rhombohedral Al$_4$As$_2$GaP$_3$ (space group #160) | r²SCAN | unit-cell volume (hexagonal axes) 642.9 Å³ | number of formula units Z 3
hexagonal AsCa$_2$Cu$_2$Sb (space group #187) | MACE-MPA-0 (machine-learned potential) | unit cell volume 132.3 Å³ | number of formula units Z 1 | volume per atom 22.05 Å³